Ta$_{6}$W$_{3}$Ru [P2$_{1}$/m] by r2SCAN -> mean Bader basin volume (Ta) 15.2 Å³, mean Bader basin volume (W) 19.0 Å³, mean Bader basin volume (Ru) 19.3 Å³
La$_{2}$MgCu$_{4}$Si$_{3}$ [P-4m2] by r2SCAN -> mean Bader basin volume (La) 21.3 Å³, mean Bader basin volume (Mg) 6.4 Å³, mean Bader basin volume (Cu) 17.1 Å³, mean Bader basin volume (Si) 20.2 Å³
AuI [Cmme] by r2SCAN+rVV10 -> mean Bader basin volume (Au) 24.0 Å³, mean Bader basin volume (I) 40.3 Å³
CaB$_{4}$O$_{6}$F$_{2}$ [P-1] by r2SCAN -> mean Bader basin volume (Ca) 12.1 Å³, mean Bader basin volume (B) 1.4 Å³, mean Bader basin volume (O) 15.9 Å³, mean Bader basin volume (F) 15.8 Å³
La$_{5}$Pt$_{2}$Al$_{3}$ [Cmcm] by r2SCAN -> mean Bader basin volume (La) 27.3 Å³, mean Bader basin volume (Pt) 31.6 Å³, mean Bader basin volume (Al) 24.4 Å³
ErAgS2 [I41md] by r2SCAN -> mean Bader basin volume (Ag) 19.9 Å³, mean Bader basin volume (Er) 14.6 Å³, mean Bader basin volume (S) 25.7 Å³
Ca$_{2}$Ni$_{2}$Ag [Immm] by r2SCAN -> mean Bader basin volume (Ca) 14.3 Å³, mean Bader basin volume (Ni) 21.4 Å³, mean Bader basin volume (Ag) 26.3 Å³
YVO3 [Imma] by r2SCAN+U -> mean Bader basin volume (Y) 12.6 Å³, mean Bader basin volume (V) 7.6 Å³, mean Bader basin volume (O) 12.2 Å³
V$_{5}$Ru$_{4}$Ir [P4/mmm] by r2SCAN -> mean Bader basin volume (V) 9.3 Å³, mean Bader basin volume (Ru) 17.3 Å³, mean Bader basin volume (Ir) 19.7 Å³
TlCaYCl$_{6}$ [P-31c] by r2SCAN+rVV10 -> mean Bader basin volume (Tl) 32.9 Å³, mean Bader basin volume (Ca) 13.1 Å³, mean Bader basin volume (Y) 13.9 Å³, mean Bader basin volume (Cl) 35.5 Å³
Ca$_{2}$Mg$_{2}$Zn [C2/c] by r2SCAN -> mean Bader basin volume (Ca) 17.8 Å³, mean Bader basin volume (Mg) 25.9 Å³, mean Bader basin volume (Zn) 49.8 Å³
Y$_{3}$O [R-3c] by r2SCAN -> mean Bader basin volume (Y) 26.5 Å³, mean Bader basin volume (O) 13.8 Å³
Li$_{7}$Mn$_{5}$O$_{12}$ [P-1] by r2SCAN+U -> mean Bader basin volume (Li) 2.9 Å³, mean Bader basin volume (Mn) 7.2 Å³, mean Bader basin volume (O) 12.7 Å³
monoclinic Na2Cu2US4 [C2/m] by r2SCAN -> mean Bader basin volume (Na) 9.9 Å³, mean Bader basin volume (Cu) 12.9 Å³, mean Bader basin volume (U) 19.0 Å³, mean Bader basin volume (S) 28.9 Å³
MgNiP$_{4}$O$_{12}$ [C2/c] by r2SCAN+U -> mean Bader basin volume (Mg) 4.7 Å³, mean Bader basin volume (Ni) 8.7 Å³, mean Bader basin volume (P) 2.8 Å³, mean Bader basin volume (O) 15.4 Å³
Nb$_{5}$Zn [Cmmm] by r2SCAN -> mean Bader basin volume (Nb) 17.5 Å³, mean Bader basin volume (Zn) 16.5 Å³